Computed values

When the point defect Snᵢ in KSnO₅P in No. 33 (in the growth environment that most promotes this defect) is calculated with r2SCAN with HSE06 band edges (remark: further charges may be stable), the formation energy with the Fermi level at midgap is 0.48 eV.
We ran TM on Al₁₂NiCu in No. 148 and found that its density of states within about 0.4 eV of the Fermi energy is 0.397 states/eV per atom and its formation energy referenced to the R3̄ phases of NiAl₆ and CuAl₆ is -0.213 meV atom⁻¹.
When SnCdLi₂S₄ in No. 121 is calculated with HISS, the CBM effective mass is 0.27 m0.
When PdFe₂Sb₆ in No. 14 (double counting: fixed, bands: r2scan, kelvin: 600) is calculated with r2SCAN+DMFT at 600 K with a fixed double counting, the percentage of magnetic-ion-derived states at the poorer edge of the DMFT gap E_g, reported as 0 if E_g is zero or set by a wide band is 0.00 %.
We ran G0W0@r2SCAN on Cs3NaMo2O8 in P-3m1 (gap: G0W0) and found that its minimum vertical gap from one-shot GW before the excitonic correction is 7.51 eV.
We ran r²SCAN on the Pt₆B(0 1 0) surface in No. 15 (terminated by 4 Pt, with 2 Pt beneath and, on the other side, terminated by 2 Pt, with Pt₂B beneath) and found that its averaged surface energy E_surf is 1.87 J/m² and its mean direction-averaged surface stress (tensile positive) is 1.0 N/m.
When B₄AsP₃ in No. 8 is calculated with HISS, the CBM effective mass is 0.32 m0.
We ran DD-RSH-CAM on the point defect Vac_N in Cs₂SnN₆H₁₂ in No. 147 and found that its E(+1/0) - E_VBM is 4.52 eV, its E_CBM - E(+1/0) is 1.45 eV, its E(0/−1) - E_VBM is 4.69 eV and its E_CBM - E(0/−1) is 1.28 eV.